Calculated properties

At the r²SCAN level, Mn₄NbTa₅ (P4/mmm, tetragonal) shows a unscreened plasma energy of free electrons of 4.30 eV, a least unscreened plasma energy over polarisations of 3.17 eV, a lowest plasmon of 21.60 eV, a sunlight absorbed by an opaque piece of 41 %, a daylight through a 10 nm film of 14 % and a width of hyperbolic range of 0.00 eV.